DFT results

Compound	Space group	Functional	Remark	Result
PtBi2O6	P312, No. 149	r2SCAN+rVV10	-	unit cell volume 497.2 Å³; number of atoms in the cell 36
Zn3O2	P3m1	r2SCAN meta-GGA	-	unit cell volume (Z = 16) 1024 Å³; volume per atom 12.80 Å³
Ge2Hg2STe3	P4/mmm	DFT (PBEsol)	-	unit cell volume 201.8 Å³; number of atoms in the cell 8
cubic Zr3N4	-	DFT (PBE)	-	unit cell volume (28 atoms) 311.9 Å³
Sr2IrO4	I4/mmm	DFT (PBEsol)	doubtful	unit cell volume 190.0 Å³; number of atoms in the cell 14; volume per atom 13.57 Å³
ordered Sc0.5Al0.5N	Pm, No. 6	PET-OMat-S (machine-learned potential)	-	unit cell volume (12 atoms) 120.3 Å³
SrAlGeH	P3m1	r2SCAN meta-GGA	-	unit cell volume (Z = 1) 78.01 Å³; volume per atom 19.50 Å³
RbAgAu2Se2	C2/m	vdW-DF	doubtful: it relaxed to a cell whose proportions differ from the given one's by over 8%	unit cell volume 372.8 Å³; number of formula units Z 2; volume per atom 31.07 Å³
Al6Pt2W3Nb	R3m, No. 160	r2SCAN meta-GGA	-	unit cell volume (hexagonal axes, Z = 3) 535.3 Å³
Ti3HfSi4	Pmmm, No. 47	DFT (PBEsol)	-	unit cell volume 118.9 Å³; number of formula units Z 1
CoPTe	Pbca, No. 61	DFT (PBEsol)	-	unit cell volume 391.7 Å³; number of formula units Z 8; volume per atom 16.32 Å³
SnPtInLi	F-43m, No. 216	DFT (PBEsol)	-	unit cell volume 284.8 Å³; number of formula units Z 4